| Formula | Symmetry | Functional | Result |
|---|---|---|---|
| PtSbS₄ | C2/m | r2SCAN+rVV10 | Vzz(Sb) 6.72 ×10²¹ V/m²; asymmetry parameter η of the Sb EFG tensor 0.47; absolute value of eQV_zz/h at the antimony nucleus 88.2 MHz; frequency of the uppermost Sb NQR line 25.5 MHz |
| YMn₂Si₂C | P4/mmm | DFT-r2SCAN | Vzz(Y) -5.00 ×10²¹ V/m²; asymmetry parameter η of the Y EFG tensor 0.32; Vzz(Mn) -4.86 ×10²¹ V/m²; asymmetry parameter η of the Mn EFG tensor 0.57; absolute value of eQV_zz/h at the manganese nucleus 38.7 MHz; frequency of the uppermost Mn NQR line 11.0 MHz |
| CuIn₂AsSe₂ | I4̄m2 | r2SCAN+rVV10 | Vzz(Cu) 0.12 ×10²¹ V/m²; asymmetry parameter η of the Cu EFG tensor 0.00; absolute value of eQV_zz/h at the copper nucleus 0.632 MHz; frequency of the uppermost Cu NQR line 0.316 MHz; Vzz(In) 3.74 ×10²¹ V/m²; asymmetry parameter η of the In EFG tensor 0.82 |
| RbSbTeO6 | P312 | DFT-r2SCAN | Vzz(Rb) -6.01 ×10²¹ V/m²; asymmetry parameter η of the Rb EFG tensor 0.00; absolute value of eQV_zz/h at the rubidium nucleus 19.4 MHz; frequency of the uppermost Rb NQR line 9.70 MHz; Vzz(Sb) 4.73 ×10²¹ V/m²; asymmetry parameter η of the Sb EFG tensor 0.00 |
| Ag₃Ni₂O₄ | P6₃/mmc | DFT-r2SCAN | Vzz(Ni) -0.20 ×10²¹ V/m²; asymmetry parameter η of the Ni EFG tensor 0.00; absolute value of eQV_zz/h at the nickel nucleus 0.784 MHz; frequency of the uppermost Ni NQR line 0.392 MHz |
| Tl₂TcClF₅ | I4mm | DFT-r2SCAN | Vzz(Cl) 10.2 ×10²¹ V/m²; asymmetry parameter η of the Cl EFG tensor 0.00; absolute value of eQV_zz/h at the chlorine nucleus 20.1 MHz; frequency of the uppermost Cl NQR line 10.0 MHz |
| La₂NiIr₃Ga₄ | P4̄m2 | DFT-r2SCAN | Vzz(La) 4.35 ×10²¹ V/m²; asymmetry parameter η of the La EFG tensor 0.45; absolute value of eQV_zz/h at the lanthanum nucleus 21.7 MHz; frequency of the uppermost La NQR line 4.54 MHz |
| Y2PtGe2 | P4/mbm | DFT-r2SCAN | Vzz(Y) -2.37 ×10²¹ V/m²; asymmetry parameter η of the Y EFG tensor 0.01; Vzz(Ge) -12.6 ×10²¹ V/m²; asymmetry parameter η of the Ge EFG tensor 0.35; absolute value of eQV_zz/h at the germanium nucleus 59.7 MHz; frequency of the uppermost Ge NQR line 9.85 MHz |
| ScGeMoO6 | P42nm | r2SCAN+U | Vzz(Sc) 2.96 ×10²¹ V/m²; asymmetry parameter η of the Sc EFG tensor 0.99; absolute value of eQV_zz/h at the scandium nucleus 15.7 MHz; frequency of the uppermost Sc NQR line 3.01 MHz; Vzz(Ge) -3.14 ×10²¹ V/m²; asymmetry parameter η of the Ge EFG tensor 0.97 |
| Ta2Rh5Ga | Pbam | DFT-r2SCAN | Vzz(Ta) -5.33 ×10²¹ V/m²; asymmetry parameter η of the Ta EFG tensor 0.35; absolute value of eQV_zz/h at the tantalum nucleus 409 MHz; frequency of the uppermost Ta NQR line 86.5 MHz; Vzz(Ga) 4.30 ×10²¹ V/m²; asymmetry parameter η of the Ga EFG tensor 0.21 |
| BaLaNiS₃ | Cmcm | r2SCAN+rVV10 | Vzz(Ba) 3.34 ×10²¹ V/m²; asymmetry parameter η of the Ba EFG tensor 0.71; absolute value of eQV_zz/h at the barium nucleus 19.0 MHz; frequency of the uppermost Ba NQR line 10.3 MHz; Vzz(La) 7.68 ×10²¹ V/m²; asymmetry parameter η of the La EFG tensor 0.21 |
| C₁₅H₁₁CuN₁₁ | P1̄ | r2SCAN+rVV10 | Vzz(Cu) -12.9 ×10²¹ V/m²; asymmetry parameter η of the Cu EFG tensor 0.74; absolute value of eQV_zz/h at the copper nucleus 68.9 MHz; frequency of the uppermost Cu NQR line 37.5 MHz |
| LiPdIO₆ | P3̄1c | DFT-r2SCAN | Vzz(Li) -0.025 ×10²¹ V/m²; asymmetry parameter η of the Li EFG tensor 0.00; absolute value of eQV_zz/h at the lithium nucleus 0.024 MHz; frequency of the uppermost Li NQR line 0.012 MHz; Vzz(I) 6.24 ×10²¹ V/m²; asymmetry parameter η of the I EFG tensor 0.00 |
| VTe₂ (vanadium ditelluride) | R3m | r2SCAN+rVV10 | Vzz(V) -5.07 ×10²¹ V/m²; asymmetry parameter η of the V EFG tensor 0.00; absolute value of eQV_zz/h at the vanadium nucleus 6.37 MHz; frequency of the uppermost V NQR line 1.36 MHz |
| CaAu₂Ga₂ | I4/mmm | DFT-r2SCAN | Vzz(Ca) -0.60 ×10²¹ V/m²; asymmetry parameter η of the Ca EFG tensor 0.00; absolute value of eQV_zz/h at the calcium nucleus 0.593 MHz; frequency of the uppermost Ca NQR line 0.127 MHz |
| MgZn₂MnS₄ | I4̄2m | DFT-r2SCAN | Vzz(Mg) -0.34 ×10²¹ V/m²; asymmetry parameter η of the Mg EFG tensor 0.00; absolute value of eQV_zz/h at the magnesium nucleus 1.63 MHz; frequency of the uppermost Mg NQR line 0.488 MHz; Vzz(Zn) 0.70 ×10²¹ V/m²; asymmetry parameter η of the Zn EFG tensor 0.01 |
| C13H10BF2N3 | Cc | r2SCAN+rVV10 | Vzz(B) 0.41 ×10²¹ V/m²; asymmetry parameter η of the B EFG tensor 0.90; absolute value of eQV_zz/h at the boron nucleus 0.398 MHz; frequency of the uppermost B NQR line 0.224 MHz |
| Sr₂Nb₂O₅N | P4/mmm | DFT-r2SCAN | Vzz(Nb) -6.09 ×10²¹ V/m²; asymmetry parameter η of the Nb EFG tensor 0.00; absolute value of eQV_zz/h at the niobium nucleus 47.1 MHz; frequency of the uppermost Nb NQR line 7.85 MHz; Vzz(N) -3.80 ×10²¹ V/m²; asymmetry parameter η of the N EFG tensor 0.00 |
| TiP₂S₆ | Fdd2 | r2SCAN+rVV10 | Vzz(Ti) -1.76 ×10²¹ V/m²; asymmetry parameter η of the Ti EFG tensor 0.22; absolute value of eQV_zz/h at the titanium nucleus 10.5 MHz; frequency of the uppermost Ti NQR line 2.24 MHz; Vzz(P) -0.43 ×10²¹ V/m²; asymmetry parameter η of the P EFG tensor 0.58 |
| ZnMnTa₂O₈ | C2 | r2SCAN+U | Vzz(Zn) 5.53 ×10²¹ V/m²; asymmetry parameter η of the Zn EFG tensor 0.90; absolute value of eQV_zz/h at the zinc nucleus 16.3 MHz; frequency of the uppermost Zn NQR line 4.39 MHz |
| K₃SrCe₂S₆ | C2/m | r2SCAN+rVV10 | Vzz(Sr) 3.59 ×10²¹ V/m²; asymmetry parameter η of the Sr EFG tensor 0.01; absolute value of eQV_zz/h at the strontium nucleus 26.5 MHz; frequency of the uppermost Sr NQR line 4.41 MHz |
| manganese cordierite Mn₂Al₄Si₅O₁₈ | - | r2SCAN+U | Vzz(Mn) 4.27 ×10²¹ V/m²; asymmetry parameter η of the Mn EFG tensor 0.28; absolute value of eQV_zz/h at the manganese nucleus 34.1 MHz; frequency of the uppermost Mn NQR line 10.1 MHz |
| WRuRhPt | Pmmm | DFT-r2SCAN | Vzz(Rh) 2.71 ×10²¹ V/m² |
| Ca4NBr5 | C2/m | r2SCAN+rVV10 | Vzz(N) -1.13 ×10²¹ V/m²; asymmetry parameter η of the N EFG tensor 0.77; absolute value of eQV_zz/h at the nitrogen nucleus 0.558 MHz; frequency of the uppermost N NQR line 0.525 MHz |
| 12R-Rb₂LiFeF₆ | - | r2SCAN+U | Vzz(Li) 0.066 ×10²¹ V/m²; asymmetry parameter η of the Li EFG tensor 0.00; absolute value of eQV_zz/h at the lithium nucleus 0.063 MHz; frequency of the uppermost Li NQR line 0.032 MHz |
| Zn₂Si₂As₃P | C2 | DFT-r2SCAN | Vzz(Zn) 1.54 ×10²¹ V/m²; asymmetry parameter η of the Zn EFG tensor 0.73; absolute value of eQV_zz/h at the zinc nucleus 4.54 MHz; frequency of the uppermost Zn NQR line 1.26 MHz; Vzz(Si) -0.191 ×10²¹ V/m²; asymmetry parameter η of the Si EFG tensor 0.99 |
| La₂TeI₂ | R3̄m | r2SCAN+rVV10 | Vzz(I) -0.73 ×10²¹ V/m²; asymmetry parameter η of the I EFG tensor 0.00; absolute value of eQV_zz/h at the iodine nucleus 12.2 MHz; frequency of the uppermost I NQR line 3.66 MHz |
| Y₄InSnN₂ | P6̄m2 | DFT-r2SCAN | Vzz(N) 0.20 ×10²¹ V/m²; asymmetry parameter η of the N EFG tensor 0.00; absolute value of eQV_zz/h at the nitrogen nucleus 0.101 MHz; frequency of the uppermost N NQR line 0.076 MHz |
| Ba₂AgAu₃Bi₄ | P4̄m2 | r2SCAN+rVV10 | Vzz(Ba) 1.83 ×10²¹ V/m²; asymmetry parameter η of the Ba EFG tensor 0.13; absolute value of eQV_zz/h at the barium nucleus 10.4 MHz; frequency of the uppermost Ba NQR line 5.23 MHz; Vzz(Ag) -2.07 ×10²¹ V/m²; asymmetry parameter η of the Ag EFG tensor 0.00 |
| SbS₆IF₆ | P2/c | r2SCAN+rVV10 | Vzz(Sb) -1.37 ×10²¹ V/m²; asymmetry parameter η of the Sb EFG tensor 0.67; absolute value of eQV_zz/h at the antimony nucleus 18.0 MHz; frequency of the uppermost Sb NQR line 5.04 MHz; Vzz(I) 155 ×10²¹ V/m²; asymmetry parameter η of the I EFG tensor 0.04 |
| Y₂ZnIn₃ | Fmmm | DFT-r2SCAN | Vzz(Zn) 4.00 ×10²¹ V/m²; asymmetry parameter η of the Zn EFG tensor 0.00; absolute value of eQV_zz/h at the zinc nucleus 11.8 MHz; frequency of the uppermost Zn NQR line 3.54 MHz |
| La₄SnSbTe₂ | P2/m | r2SCAN+rVV10 | Vzz(Sn) 1.43 ×10²¹ V/m²; asymmetry parameter η of the Sn EFG tensor 0.39; Vzz(Sb) 2.18 ×10²¹ V/m²; asymmetry parameter η of the Sb EFG tensor 0.55; absolute value of eQV_zz/h at the antimony nucleus 28.6 MHz; frequency of the uppermost Sb NQR line 8.15 MHz |